DFT results

TaCuF8 (P21/c)
functional: r2SCAN+rVV10
net moment per formula unit: 0.00 μB

NbFeS4 (P-6m2)
functional: rVV10
remark: another spin order may be lower
net magnetic moment per f.u.: 1.69 Bohr magnetons

anti-K2NiF4-type Bi2Ca4O
functional: HSE06
magnetic moment: 0.00 μB/formula unit

Ti2Ge2N (P63/mmc)
functional: r2SCAN
total spin moment: 0.00 μB per formula unit

Ni3SrBa2O9 (R-3c)
functional: r2SCAN+U+rVV10
magnetic moment: 0.00 μB per formula unit

IrCsO4 (C2/c)
functional: r2SCAN
total magnetic moment: 0.00 μB/formula unit

cubic perovskite MnCsF3
functional: HSE06
net magnetic moment: 0.00 μB per formula unit

h-BN-type MgO
functional: r2SCAN+rVV10
net moment per formula unit: 0.00 μB

CuNd3Ge3 (C2/m)
functional: r2SCAN
remark: 4f moments left out
net moment: 0.00 μB/formula unit

NdLa3Te4Cl4 (Pmm2)
functional: HSE06
remark: another spin order may be lower
net magnetic moment per f.u.: 3.0 Bohr magnetons

MnFeNi (I4mm)
functional: rVV10
remark: not the ground state; doubtful: the run may have ended in a false, metastable or unconverged electronic or spin state
total magnetic moment: 3.68 μB/formula unit

CrAsTe (P213)
functional: r2SCAN
total moment μ_tot: 3.0 μB per formula unit

NbRuCoNi (Pmmm)
functional: PBE
total moment μ_tot: 1.02 μB per formula unit

LuCoAl (R-3m)
functional: r2SCAN
magnetic moment: 0.00 μB/formula unit

BeSiB2As4 (I-4)
functional: r2SCAN
total spin moment: 0.00 μB/formula unit

RhY2Si2 (C2/m)
functional: r2SCAN
total spin moment: 0.58 μB per formula unit